First-principles data

monoclinic ScHfAu4 [C2/m], spin-orbit: if heavy by the Boltzmann equation for a metal (on r2SCAN's electron-phonon coupling, with PBEsol's spin-orbit correction) => r2SCAN electron-phonon resistivity at room temperature, SOC-corrected where applicable 23.46 uOhm cm, minimum over directions of the phonon-limited resistivity ρ at room temperature (r2SCAN, with SOC correction if any) 12.57 uOhm cm, ratio of worst-direction to best-direction resistivity in r2SCAN, after any SOC correction 11.53, r2SCAN electron mean free path at room temperature, including any spin-orbit correction 13.8 nm, Drude momentum relaxation time of electrons at room temperature in r2SCAN, with any spin-orbit coupling correction included 22.2 fs, r2SCAN square-wire resistivity ρ (w = 8 nm, T = 300 K, any SOC correction included) 24.2 uOhm cm
LuHf2Be2Ge2 [Immm], spin-orbit: if heavy by the Boltzmann equation for a metal (on r2SCAN's electron-phonon coupling, with PBEsol's spin-orbit correction) => r2SCAN electron-phonon resistivity at room temperature, SOC-corrected where applicable 26.85 uOhm cm, minimum over directions of the phonon-limited resistivity ρ at room temperature (r2SCAN, with SOC correction if any) 19.95 uOhm cm, ratio of worst-direction to best-direction resistivity in r2SCAN, after any SOC correction 1.98, r2SCAN electron mean free path at room temperature, including any spin-orbit correction 6.4 nm, electron mean free time in the Drude model at room temperature 11.8 fs, r2SCAN square-wire resistivity ρ (w = 8 nm, T = 300 K, any SOC correction included) 31.5 uOhm cm